DFT results

formula  space group  system  functional  result
CaCuAuGa₂  I4̄m2  -  r²SCAN  E_hull 77 meV per atom; cohesion energy 3.46 eV/atom; DOS(E_F) 0.42 per eV per atom; bare Sommerfeld coefficient 4.95 mJ/(mol K²); density 7.70 g/cm³; formation energy with SOC -0.460 eV/atom
CoAlGe  P4/nmm  +2% isotropic strain within the (110) plane  PBEsol+DMFT  electronic specific heat coefficient 6.591 mJ/(mol K²)